r2SCAN+rVV10 with HSE06 band edges gives cubic GaP(110)/palmierite-type Sr3V2O8(01-12) a valence-band edge of GaP above that of Sr3V2O8 of 3.41 eV and a conduction-band edge of GaP above that of Sr3V2O8 of 0.394 eV.
r2SCAN+rVV10 with HSE06 band edges gives zircon-type TaBO4(110)/orthorhombic SiSe2(110) a valence-band edge of TaBO4 above that of SiSe2 of -2.93 eV and a conduction-band edge of TaBO4 above that of SiSe2 of -0.293 eV.
r2SCAN+rVV10 with HSE06 band edges predicts that monoclinic La2Si2O7(011)/SiC(110) [F-43m] has a valence-band edge of La2Si2O7 above that of SiC of -1.09 eV and a conduction-band edge of La2Si2O7 above that of SiC of 3.63 eV.
r2SCAN+rVV10 with HSE06 band edges predicts that cubic InSb(100)/L-Mg2NF(001) has a valence-band edge of InSb above that of Mg2NF of 1.87 eV and a conduction-band edge of InSb above that of Mg2NF of -1.71 eV.
r2SCAN+rVV10 with HSE06 band edges gives tetragonal Zr3GeO8(001)/cubic ScN(100) a valence-band edge of Zr3GeO8 above that of ScN of -2.91 eV and a conduction-band edge of Zr3GeO8 above that of ScN of 1.88 eV.
r2SCAN+rVV10 with HSE06 band edges predicts that tetragonal InGaSb2(100) [zincblende (110)]/rhombohedral LiRhO2(10-14) has a valence-band edge of InGaSb2 above that of LiRhO2 of 0.995 eV and a conduction-band edge of InGaSb2 above that of LiRhO2 of -2.27 eV.
r2SCAN+rVV10 with dielectric-dependent hybrid r2SCAN band edges predicts that P-4m2 Si3Ge(112) [diamond structure (110)] on I-42d CuAlS2(110) (remark: not checked against measurements) has a valence-band edge of Si3Ge above that of CuAlS2 of 1.78 eV.
r2SCAN+rVV10 with HSE06 band edges predicts that cubic NaF(100)/tetragonal MgH2(100), coincidence cell 3 has a valence-band edge of NaF above that of MgH2 of -3.29 eV and a conduction-band edge of NaF above that of MgH2 of 0.666 eV.
r2SCAN+rVV10 with HSE06 band edges predicts that hexagonal LaSeF(10-10)/wurtz-kesterite Ag2ZnSiS4(010) has a valence-band edge of LaSeF above that of Ag2ZnSiS4 of 0.379 eV and a conduction-band edge of LaSeF above that of Ag2ZnSiS4 of -0.153 eV.
r2SCAN+rVV10 with HSE06 band edges gives F-43m GaAs(110) on P-4m2 Ga2AsP(100) [zincblende (110)] (remark: not checked against measurements) a valence-band edge of GaAs above that of Ga2AsP of 0.23 eV and a conduction-band edge of GaAs above that of Ga2AsP of -0.22 eV.
r2SCAN+rVV10 with HSE06 band edges gives orthorhombic MgB4(100)/tetragonal GeO2(100) a valence-band edge of MgB4 above that of GeO2 of 4.83 eV and a conduction-band edge of MgB4 above that of GeO2 of 1.75 eV.
r2SCAN+rVV10 with HSE06 band edges predicts that trigonal BaMg2As2(10-11)/rhombohedral GeTe(11-20) has a valence-band edge of BaMg2As2 above that of GeTe of -0.448 eV and a conduction-band edge of BaMg2As2 above that of GeTe of 0.420 eV.
r2SCAN+rVV10 with HSE06 band edges gives perovskite KMgH3(110)/trigonal BaMg2Bi2(10-11) a valence-band edge of KMgH3 above that of BaMg2Bi2 of -2.89 eV and a conduction-band edge of KMgH3 above that of BaMg2Bi2 of 0.160 eV.
r2SCAN+rVV10 with HSE06 band edges gives Pm-3m SrMnO3(111) on P63/mmc MoS2(0001) a valence-band edge of SrMnO3 above that of MoS2 of -0.413 eV and a conduction-band edge of SrMnO3 above that of MoS2 of 0.0913 eV.
HSE predicts that tetragonal CuInS2(101)/tetragonal ZnSiAs2(101), coincidence cell 2 (remark: this method missed its lab check) has a valence-band edge of CuInS2 above that of ZnSiAs2 of 0.01 eV and a conduction-band edge of CuInS2 above that of ZnSiAs2 of -0.49 eV.
r2SCAN+rVV10 with HSE06 band edges predicts that cubic CaTe(100)/tetragonal Cu2ZnGeS4(001) has a valence-band edge of CaTe above that of Cu2ZnGeS4 of -0.05 eV and a conduction-band edge of CaTe above that of Cu2ZnGeS4 of 0.31 eV.
r2SCAN+rVV10 with HSE06 band edges gives tetragonal AlInP2(112) [zincblende (110)]/cubic MnS(100) a valence-band edge of AlInP2 above that of MnS of -0.0565 eV and a conduction-band edge of AlInP2 above that of MnS of -0.689 eV.
r2SCAN+rVV10 with HSE06 band edges predicts that I-42d AgInSe2(101) on Pn-3m Cu2O(110), fit 2 has a valence-band edge of AgInSe2 above that of Cu2O of -0.249 eV and a conduction-band edge of AgInSe2 above that of Cu2O of -1.32 eV.
r2SCAN+rVV10 with HSE06 band edges gives cubic BeSe(110)/hexagonal GaN(11-20) a valence-band edge of BeSe above that of GaN of 1.25 eV and a conduction-band edge of BeSe above that of GaN of 1.39 eV.
r2SCAN+rVV10 predicts that tetragonal AgAlS2(110)/cubic Si(110), coincidence cell 2 (remark: this method missed its lab check) has a valence-band edge of AgAlS2 above that of Si of -1.36 eV and a conduction-band edge of AgAlS2 above that of Si of 0.42 eV.
r2SCAN+rVV10 with HSE06 band edges gives tetragonal BaS3(100)/cubic InP(111)B a valence-band edge of BaS3 above that of InP of -0.246 eV and a conduction-band edge of BaS3 above that of InP of 0.824 eV.
r2SCAN+rVV10 with HSE06 band edges predicts that PbFCl-type NdOCl(001)/tetragonal CdZnTe2(001) [zincblende (100)] (remark: 4f levels left out) has a valence-band edge of NdOCl above that of CdZnTe2 of -3.06 eV and a conduction-band edge of NdOCl above that of CdZnTe2 of 1.35 eV.
r2SCAN+rVV10 with dielectric-dependent hybrid r2SCAN band edges predicts that tetragonal AlGaAs2(100) [zincblende (110)]/cubic ZnSe(110) (remark: not checked against measurements) has a valence-band edge of AlGaAs2 above that of ZnSe of 1.05 eV and a conduction-band edge of AlGaAs2 above that of ZnSe of 0.16 eV.
r2SCAN+rVV10 with HSE06 band edges gives trigonal CaSb2O6(10-12)/C-type Lu2O3(100) a valence-band edge of CaSb2O6 above that of Lu2O3 of -0.99 eV and a conduction-band edge of CaSb2O6 above that of Lu2O3 of -1.91 eV.